Simulation summary

DFT-r2SCAN run on tantalum hemicarbide [#60] finished: number of 5d electrons per tantalum atom in filled states = 3.9, barycentre of the filled part of the Ta 5d band referenced to the Fermi energy = -2.77 eV, number of 2p electrons per carbon atom in filled states = 3.3, barycentre of the filled part of the C 2p band referenced to the Fermi energy = -4.48 eV
DFT-PBEsol run on OsMoTa₂ [#225], in the unit cell of Ta₂MoFe finished: density of states N(E) averaged over approximately E_F ± 0.2 eV = 0.284 states/eV per atom, average electron speed at the Fermi level = 5.039 10⁵ m/s, Hill-averaged shear modulus G_H = 170.1 GPa, VRH-averaged elastic modulus E = 441.9 GPa, C11 = 642.6 GPa, C12 = 227.3 GPa
DFT-r2SCAN run on CuPdSr [#62], (101) surface plane finished: vacuum work function = 2.35 eV
r2SCAN+rVV10 run on thallium lead iodide [#63] finished: electron effective mass along the a axis = 0.19 m_0, electron effective mass along b = 0.43 m_0, electron effective mass along c = 1.4 m_0